Computed values

r2SCAN meta-GGA run on orthorhombic Ga2O4Sn (#40) finished: ΔE_hull = 69 meV atom⁻¹, cohesive energy E_c = 4.72 eV atom⁻¹, density = 5.12 g/cm³, formation energy with SOC = -1.818 eV atom⁻¹
r2SCAN meta-GGA run on rhombohedral B2BaHfO6 (#167) finished: ΔH_f = -3.2 eV atom⁻¹
PBE0 run on bixbyite In2O3 (#206), Ga dopant on an In site paired with an In-site vacancy (remark: the host may rearrange around Ga_In–v_In(+1); the host may rearrange around v_In(+1)) finished: binding energy E_b for (Ga_In-V_In)^{+} formed from Ga_In^{0} + V_In^{+} (positive means attraction) = 0.43 eV
r2SCAN meta-GGA run on tetragonal Ga3Sc (#139) finished: density = 6.17 g/cm³, formation energy ΔE_cp relative to the most competing phases = 29 meV atom⁻¹, cohesive energy E_c = 3.62 eV atom⁻¹, N(E_F) = 0.36 per eV per atom